Compound; Symmetry; Functional; Cell volume (8 atoms) [Å³]; Volume per atom [Å³]
BeMg3S4; P-43m, no. 215; PET-OMat-S+D3(BJ) (machine-learned potential); 159.4; 19.93